According to r²SCAN+rVV10, the SiO2(110) (I-42d)/PbCl2(001) interface has a shortest distance across of 2.05 Å.

At the r²SCAN+rVV10 level, Fm-3m NbN(100) on F-43m GaAs(110) shows a shortest distance across of 2.65 Å and an interface dipole of -1.83 eV.

According to r²SCAN+rVV10, the Mo2N(001)/NiO(100) interface has a shortest distance across of 2.05 Å and an interface dipole of 0.902 eV.

According to r²SCAN+rVV10, the SrSn(001)/Ba2PbO4(112) interface has a shortest distance across of 2.06 Å and an interface dipole of -0.07 eV.

At the r²SCAN+rVV10 level, Pm-3m TiRu(111) on R-3m Bi2Te3(0001) shows a shortest distance across of 2.77 Å and an interface dipole of -0.0657 eV.

According to r²SCAN+rVV10, the Pt(110)/Pb2ZrTiO6(110) [perovskite (100)] interface has a shortest distance across of 2.12 Å and an interface dipole of 1.15 eV.

According to r²SCAN+rVV10, the ZrW2(111)/MgB9N(0001) interface has a shortest distance across of 2.31 Å and an interface dipole of -0.850 eV.

At the r²SCAN+rVV10 level, the hexagonal Co(0001)/SrF2(111) interface shows a shortest distance across of 2.09 Å and an interface dipole of 1.97 eV.

According to r²SCAN+rVV10, the TmMg(110)/AgInSe2(101) interface has a shortest distance across of 2.55 Å and an interface dipole of -1.62 eV.

According to r²SCAN+rVV10, Pm-3m ScRh3(110) on P42/mnm SnO2(110) has a shortest distance across of 2.03 Å and an interface dipole of -2.13 eV.

According to r²SCAN+rVV10, the TiSi(001)/ScF3(110) interface has a shortest distance across of 1.92 Å and an interface dipole of -1.78 eV.

According to r²SCAN+rVV10, the Nb3B2(110)/Ag2ZnSnS4(103) interface has a shortest distance across of 2.37 Å and an interface dipole of -0.79 eV.

At the r²SCAN+rVV10 level, the SiO2(101) (I-42d)/MgTiO3(0001) interface shows a shortest distance across of 1.94 Å.

According to r²SCAN+rVV10, the TaN(10-11) (P-62m)/Cu3VSe4(110) interface has a shortest distance across of 1.88 Å and an interface dipole of -0.01 eV.

At the r²SCAN+rVV10 level, the LaSe(100)/La2SiO5(010) interface shows a shortest distance across of 2.42 Å and an interface dipole of 0.624 eV.

At the r²SCAN+rVV10 level, the Pt(111)/Pr2O2S(01-11) interface, lattice match 2 shows a shortest distance across of 2.05 Å and an interface dipole of 1.72 eV.

At the r²SCAN+rVV10 level, I4/mmm WSi2(101) on I-42d ZnGeP2(110) shows a shortest distance across of 2.25 Å and an interface dipole of 0.42 eV.

At the r²SCAN+rVV10 level, the Zr2InN(0001)/RbIO3(11-20) interface shows a shortest distance across of 2.10 Å and an interface dipole of -0.0103 eV.

At the r²SCAN+rVV10 level, the Co2Si(101)/La2Si2O7(001) interface shows a shortest distance across of 1.87 Å and an interface dipole of 0.99 eV.

According to r²SCAN+rVV10, I-42m V3S(110) on Fm-3m PbS(100) has a shortest distance across of 2.27 Å.

According to r²SCAN+rVV10, the LaSe(100)/SnO2(100) interface has a shortest distance across of 2.08 Å and an interface dipole of -3.29 eV.

According to r²SCAN+rVV10, the NbAs2(20-1)/SmSF(001) interface has a shortest distance across of 2.45 Å and an interface dipole of -0.0804 eV.

According to r²SCAN+rVV10, the YGe(001)/La2Si2O7(001) interface has a shortest distance across of 2.21 Å and an interface dipole of -0.02 eV.

According to r²SCAN+rVV10, the ZrN(100)/BeO(11-20) interface has a shortest distance across of 1.89 Å and an interface dipole of -1.44 eV.

At the r²SCAN+rVV10 level, the Cr2AlC(0001)/Ca3SnO(110) interface shows a shortest distance across of 2.65 Å and an interface dipole of 2.64 eV.

At the r²SCAN+rVV10 level, Cmcm ZrSi2(010) on Fm-3m PbSe(110) shows a shortest distance across of 2.65 Å.

At the r²SCAN+rVV10 level, I41md TaAs(103) on R-3m Sb2Te3(0001) shows a shortest distance across of 2.99 Å and an interface dipole of 0.418 eV.

At the r²SCAN+rVV10 level, the Pd3B(001)/ZnTe(110) interface shows a shortest distance across of 2.47 Å and an interface dipole of 0.45 eV.

According to r²SCAN+rVV10, P42/nmc Nb4O5(201) on Pnma SrY2O4(100) has a shortest distance across of 1.99 Å.

At the r²SCAN+rVV10 level, the La10Si8O3(10-10)/NaBiO3(0001) interface shows a shortest distance across of 2.17 Å and an interface dipole of -1.38 eV.

At the r²SCAN+rVV10 level, the MgAl2O4(100)/LaSeF(10-10) interface shows a shortest distance across of 1.88 Å.

According to r²SCAN+rVV10, the NiAl(110)/MnO(100) interface has a shortest distance across of 1.88 Å and an interface dipole of 1.47 eV.